Calculated properties

With r2SCAN, we obtain for V_Sc^{0} in Sc4O (Cmce) (8e site (0.25, 0.07, 0.25), under Sc-rich conditions) a formation energy of 1.91 eV.

Calculations on V_Sr^{0} in Sr2Bi2O2Se3 (C2/m) (Sr-rich limit) with r2SCAN (remark: ends as Bi on Sr's site beside a vacancy of Bi) yield a formation energy of 6.94 eV.

With HSE06, we obtain for Ge_Au^{0} (4-fold site) in La2MnAu3Ge4 (P-4m2) (30 atoms per supercell, pure elements as reference) (remark: doubtful: it includes the strain energy of another functional's geometry) a formation energy of 1.61 eV.

Calculations on C_i^{0} in CaRu2P2 (I4/mmm) (25 atoms per supercell, pure elements as reference) with SOGGA (remark: doubtful: it includes the strain energy of another functional's geometry) yield a formation energy of 1.93 eV.

With r2SCAN, we obtain for a neutral Ba vacancy in BaHfS3 (Pnma) (Ba-rich) a formation energy of 7.89 eV.

With r2SCAN, we obtain for Sc_In^{0} in ScPd5In2 (I4/mmm) (32 atoms per supercell, pure elements as reference) a formation energy of -1.13 eV.

With PBEsol, we obtain for V_Mg^{0} (site 1 of 5) in Mg14InSn (P4/mmm) (32 atoms per supercell, pure elements as reference) (remark: doubtful) a formation energy of 0.76 eV.

Calculations on V_W^{0} in WMoSe4 (P-6m2) (W-rich limit) with r2SCAN+rVV10 yield a formation energy of 5.40 eV.

With LDA, we obtain for a neutral Te vacancy (site 2 of 2) in La8SbP3Te4 (R-3m) (32-atom cell, from the pure elements) (remark: doubtful: it includes the strain energy of another functional's geometry) a formation energy of 4.26 eV.

Calculations on a neutral P vacancy in CrP2 (C2/m) (site 4i at 0.4 0 0.1, P-rich) with r2SCAN yield a formation energy of 1.47 eV.

Calculations on a neutral O vacancy in In(NO3)3 (Cc) (site 4a at 0.52 0.47 0.71, O-rich) with r2SCAN yield a formation energy of 0.95 eV.

Calculations on V_La^{0} in LaPdIn (P31m) (27 atoms per supercell, pure elements as reference) with r2SCAN+SOC (remark: doubtful: it includes the strain energy of another functional's geometry) yield a formation energy of 3.30 eV.